Computed values

r2SCAN with HSE06 band edges run on indium tin oxide (In2SnO5) (Cmcm, orthorhombic), Tm substituting for In, in the growth that favours it most finished: formation energy E_f of the defect with charge 0 for a Fermi level at the top of the valence band = 0.18 eV
r2SCAN with HSE06 band edges run on potassium erbium scandium oxide (K4Er3ScO8) (R-3m, rhombohedral), H interstitial, in the growth that favours it most finished: formation energy E_f of the defect with charge +1 for a Fermi level at the top of the valence band = -1.35 eV, formation energy E_f of the defect with charge -1 for a Fermi level at the top of the valence band = 5.89 eV
r2SCAN with HSE06 band edges run on CaGe4O9 (C2), O vacancy, site 4c at 0.22 0.67 0.4, in the growth that favours it most (remark: further charges may be stable) finished: formation energy E_f of the defect with charge +2 for a Fermi level at the top of the valence band = -5.20 eV, formation energy E_f of the defect with charge +1 for a Fermi level at the top of the valence band = -1.56 eV, formation energy E_f of the defect with charge 0 for a Fermi level at the top of the valence band = 0.89 eV
r2SCAN+rVV10 with HSE06 band edges run on zinc-blende indium(III) arsenide (F-43m, cubic), Ru interstitial, in the growth that favours it most (remark: further charges may be stable) finished: formation energy E_f of the defect with charge +4 for a Fermi level at the top of the valence band = 3.72 eV, formation energy E_f of the defect with charge +3 for a Fermi level at the top of the valence band = 3.34 eV, formation energy E_f of the defect with charge +2 for a Fermi level at the top of the valence band = 3.06 eV, formation energy E_f of the defect with charge +1 for a Fermi level at the top of the valence band = 3.11 eV
r2SCAN with HSE06 band edges run on Sr2GeO4 (strontium orthogermanate) (P21/c, monoclinic), F substituting for O, site 4e at 0.14 0.17 0.14, in the growth that favours it most finished: formation energy E_f of the defect with charge +1 for a Fermi level at the top of the valence band = -2.22 eV, formation energy E_f of the defect with charge 0 for a Fermi level at the top of the valence band = 2.12 eV, formation energy E_f of the defect with charge -1 for a Fermi level at the top of the valence band = 5.50 eV
r2SCAN+rVV10 with HSE06 band edges run on Ga2TeSe2 (I41md, tetragonal), Se on the Te site, in the growth that favours it most (remark: further charges may be stable) finished: formation energy E_f of the defect with charge 0 for a Fermi level at the top of the valence band = 0.18 eV, formation energy E_f of the defect with charge -2 for a Fermi level at the top of the valence band = 4.72 eV
r2SCAN with HSE06 band edges run on thortveitite (Sc2Si2O7) (C2/m), Al on Si's site, in the growth that favours it most finished: formation energy E_f of the defect with charge +1 for a Fermi level at the top of the valence band = 1.89 eV, formation energy E_f of the defect with charge 0 for a Fermi level at the top of the valence band = 2.12 eV, formation energy E_f of the defect with charge -1 for a Fermi level at the top of the valence band = 3.40 eV
r2SCAN+rVV10 with HSE06 band edges run on Ag2Ga2TeSe3 (C2, monoclinic), N substituting for Te, in the growth that favours it most finished: formation energy E_f of the defect with charge 0 for a Fermi level at the top of the valence band = 3.12 eV, formation energy E_f of the defect with charge -1 for a Fermi level at the top of the valence band = 3.16 eV